Calculated properties

Within PBE, Si2N2O [Cmc21] is found to have a unit-cell volume (Z = 4) of 243.5 Å³. NaLiGaI3 [P21/m] was studied in r²SCAN+rVV10, where its unit-cell volume equals 421.8 Å³ and its number of formula units Z equals 2. Within PBEsol, ordered Sn$_{0.5}$Ge$_{0.5}$Te [P4/mmm, #123] is found to have a unit-cell volume of 113.5 Å³ and a number of atoms in the cell of 4. Within LDA, MgSiN$_2$ [R3m, #160] is found to have a unit-cell volume (hexagonal axes) of 128.1 Å³ and a number of atoms in the cell of 12. Within WC, SnBaAu$_2$O$_4$ [P$\bar{3}$m1, #164] is found to have a unit-cell volume of 149.9 Å³, a number of formula units Z of 1 and a volume per atom of 18.74 Å³. Within r²SCAN+rVV10, NiN$_2$O$_2$F$_4$ [P2$_1$/c, #14] is found to have a unit-cell volume of 203.9 Å³ and a number of atoms in the cell of 18. Within r2SCAN, Pt$_2$NiSi$_3$ [P2$_1$2$_1$2$_1$, #19] is found to have a unit-cell volume (24 atoms) of 338.9 Å³. C$_{16}$H$_{11}$IO [P1, #1] was studied in rVV10, where its unit-cell volume (29 atoms) equals 313.1 Å³ and its volume per atom equals 10.79 Å³. ThLi$_2$GeSe$_4$ [P2/m, #10] was studied in PBEsol, where its unit-cell volume (Z = 1) equals 181.5 Å³. La2BiTe [I41/amd] was studied in r2SCAN, where its unit-cell volume (16 atoms) equals 569.8 Å³ and its volume per atom equals 35.61 Å³. Within r2SCAN, Al$_{12}$Zn$_2$CdNi$_3$ [P4/mmm, #123] is found to have a unit-cell volume (18 atoms) of 298.3 Å³. Within r²SCAN+D3(BJ), YBr$_2$Cl [P1, #1] is found to have a unit-cell volume (8 atoms) of 267.5 Å³ and a volume per atom of 33.44 Å³. Within PBE, AlGaN$_2$ [Pm, #6] is found to have a unit-cell volume of 179.1 Å³, a number of formula units Z of 4 and a volume per atom of 11.19 Å³. Within r2SCAN, Au$_2$PbBaAs$_2$ [P$\bar{3}$m1, #164] is found to have a unit-cell volume of 153.0 Å³ and a number of atoms in the cell of 6. SnO$_2$ [P3$_2$21, #154] was studied in SevenNet-0+D3(BJ) (machine-learned potential), where its unit-cell volume (9 atoms) equals 142.2 Å³ and its volume per atom equals 15.80 Å³. Within PBEsol, LuAu3As2 [C2/m] is found to have a unit-cell volume of 471.6 Å³ and a number of atoms in the cell of 24.